First-principles data

| Crystal | Symmetry | Functional | Result |
|---|---|---|---|
| InAt | Fm-3m | DFT (LDA) | cell volume (Z = 4) 317.1 Å³; volume per atom 39.64 Å³ |
| GaTi$_2$ | P6$_3$/mmc | DFT (r2SCAN) | cell volume V (6 atoms) 95.91 Å³; volume per atom 15.98 Å³ |